Calculated properties

compound	space group	case	method	remark	E$_{vac}$ − E$_{VBM}$ [eV]
MoTe$_2$O$_7$(001) surface	P2$_1$/c	-	r2SCAN	-	7.59
cubic Rb₂KBiF₆	Fm3̄m, no. 225	(100) face, KBiF₄ termination above F, from the bulk band edges	r2SCAN	-	4.38
MnOF(100) surface	C2/m	F termination above Mn$_2$O$_2$, from the bulk band edges	r²SCAN+U	-	7.53
CsNdTe$_2$(0001) surface	R$\bar{3}$m	half a layer of Cs termination above Te, from the bulk band edges	r²SCAN+rVV10	4f levels left out	1.86